DFT results

We ran WC on ordered Ga1.5In0.5S3 in R3 and found that its electron effective mass is 0.07 electron masses.
When KLaSn2O6 in P4/mmm is calculated with TPSS, the electron effective mass is 0.21 electron masses.
We ran rVV10 on CH6BF4N3 in R3m (at 6 gigapascals) and found that its electron effective mass is 2.10 electron masses.
We ran r2SCAN on Zn2TeF8 in C2/m and found that its electron effective mass is 1.40 electron masses.
We ran r2SCAN on Zr2Rh2BiSb in Pm and found that its electron effective mass is 1.40 electron masses.
We ran r2SCAN on SnV4O12 in C2 and found that its electron effective mass is 6.90 electron masses.
When ordered Ba0.5Sr0.5BF5 in Imm2 is calculated with r2SCAN, the electron effective mass is 0.56 electron masses.
When CaTa2O(P4O13)(P2O7) in C2/m is calculated with r2SCAN, the electron effective mass is 1.60 electron masses.
When RbLiCl2 in Cmcm is calculated with r2SCAN+rVV10, the electron effective mass is 0.46 electron masses.
When CsNdMgTe3 in Cmcm is calculated with r2SCAN+rVV10, the electron effective mass is 0.56 electron masses.
We ran r2SCAN on SrCuAs2O7 in P21/c and found that its electron effective mass is 36.00 electron masses.
When Pb3CdSSe3 in Imm2 is calculated with mTASK, the electron effective mass is 0.35 electron masses.
We ran r2SCAN+rVV10 on S2Br2 (sulfur monobromide) in Aea2 and found that its electron effective mass is 3.50 electron masses.
We ran r2SCAN+rVV10 on C7H11ClN2O2S in P-1 and found that its electron effective mass is 21.00 electron masses.
When kesterite Cu2ZnGeTe4 is calculated with HSE06 + spin-orbit coupling, the electron effective mass is 0.27 electron masses.
When Na3VOS3 in Cmc21 is calculated with r2SCAN, the electron effective mass is 5.60 electron masses.
We ran r2SCAN on MgCN2 in I-42d and found that its electron effective mass is 0.72 electron masses.
We ran r2SCAN+rVV10 on K3AuH2 in P2_1/m and found that its electron effective mass is 0.68 electron masses.
We ran PBEsol on Ca4ScGa5O13 in I-4 and found that its electron effective mass is 0.44 electron masses.
We ran r2SCAN+U on La2ZnNiO6 in C2/m and found that its electron effective mass is 0.93 electron masses.
We ran LDA on Ga2TeSe in P63mc and found that its electron effective mass is 0.10 electron masses.
We ran HSE06 on Ga3PAsSb in Cm and found that its electron effective mass is 0.07 electron masses.
We ran r2SCAN+rVV10 on LiBrO4·3H2O in P6_3mc and found that its electron effective mass is 0.94 electron masses.
When Ca3MoO6 in C2/m is calculated with LDA, the electron effective mass is 1.05 electron masses.
We ran r2SCAN on magnesiotaaffeite-2N'2S (Mg3BeAl8O16) and found that its electron effective mass is 0.41 electron masses.
We ran r2SCAN+rVV10 on C11H11BrO2S in Cc and found that its electron effective mass is 4.90 electron masses.
We ran r2SCAN+rVV10 on CsNaWS4 in P2_1/m and found that its electron effective mass is 1.30 electron masses.
We ran r2SCAN+D4, without spin-orbit coupling on SbCl3F2 (antimony trichloride difluoride) in I-4 and found that its electron effective mass is 0.81 electron masses.
When B2CTe in I-42d is calculated with HLE16, the electron effective mass is 0.30 electron masses.
We ran PBEsol on Rb2Pt3S4 in Fmmm and found that its electron effective mass is 0.84 electron masses.
We ran r2SCAN+rVV10 on C9H9NO2 in P-1 and found that its electron effective mass is 2.50 electron masses.
We ran r2SCAN on Ba2CdIrO6 in Fm-3m and found that its electron effective mass is 3.50 electron masses.